First-principles data

According to r²SCAN+rVV10, triclinic PS5Cl in P1, No. 1 has an energy spacing of the two uppermost valence bands of 0.24 eV. According to optPBE-vdW, tetragonal SrCaAg in I4mm, No. 107 has a density of states within about 0.2 eV of the Fermi energy of 0.914 states/eV per atom, an average band velocity magnitude at EF of 3.931 10⁵ m/s, a modulus of rigidity (Hill average) of 11.60 GPa, a Hill-averaged Young's modulus of 29.92 GPa, a C11 of 40.59 GPa and a C12 of 16.41 GPa. At the r²SCAN+U level, orthorhombic Fe5O7F3 in Pmn21, No. 31 shows a mh* (∥ c) of 1.9 m_0, an effective hole mass parallel to b of 1.9 m_0 and a m*h,a of 12 m_0. At the DFT (r2SCAN) level, Cr4Mn3 in I4/mmm shows a D(EF) of 0.40 per eV per atom.